## Pd2NiTe4(110) slab (space group No. 12), 7.6 Å film
HSE06 results
remark: doubtful: it includes the strain energy of another functional's geometry
surface energy: 0.3 J/m²

## Bi(0001) on VB(111) (CrB structure)
r2SCAN+rVV10 results
work of separation: 1.27 J/m²
work of adhesion (at most twice the metal's surface energy): 0.62 J/m²
contact angle: 0 degrees
spacing: 2.11 Å

## SrLaAuS3 (space group No. 63), on the lattice of SrYAuS3
HSE06 results
theoretical smallest direct gap: 2.473 eV

## TiH2/ZnO(10-10) interface
r²SCAN results
interface energy: -3.25 J/m²

## HfSiO4 (space group No. 141), N dopant on an O site next to a P dopant on a Si site (N_O–P_Si)
r²SCAN results
remark: N_O–P_Si(-4) has rearranged away from the named sites; some electrons of N_O–P_Si(-4) may be the host's own; some electrons of P_Si(-3) may be the host's own
binding energy (positive if they attract) (N_O(-1) + P_Si(-3) → N_O–P_Si(-4)): -0.54 eV

## CaLa6Mg (space group C2/m)
r²SCAN results
net magnetic moment: 0.0 μB per atom

## Ho3Mn2Cu7 (space group No. 166)
revTPSS results
remark: 4f moments left out
net magnetic moment: 0.5 μB per atom

## Mg2HgS2Te (space group No. 8)
PBEsol results
volume: 27 Å³ per atom

## KBaGaTe3 (space group No. 63)
r2SCAN+rVV10 results
electrons per atom (filled shells, Ga 4p): 2.0
electrons per atom (filled shells, Te 5s): 1.8
band centre from the valence band top (filled shells, Te 5s): -10.26 eV
electrons per atom (filled shells, Te 5p): 4.8
band centre from the valence band top (filled shells, Te 5p): -1.59 eV

## Rb2Na3ReO6 (space group No. 12), Mg dopant on a Na site (Mg_Na), site 4h at 0 0.17 0.5, in the growth that favours it most
r2SCAN with HSE06 band edges results
remark: further charges may be stable
formation energy with Fermi level in mid gap: 0.09 eV

## CuIn3P2Te2 (space group P-4m2), Mg on In's site, site 1d at 0 0 0.5
HSE06 results
transition level above valence band (0/-1): 0.04 eV
transition level below conduction band (0/-1): 0.76 eV

## orthorhombic TiSi(210)/trigonal BaMg2Bi2(10-11) stack
r2SCAN+rVV10 with HSE06 band edges results
remark: this method failed a lab check: a barrier's change between two metals on one substrate
electron barrier: 0.719 eV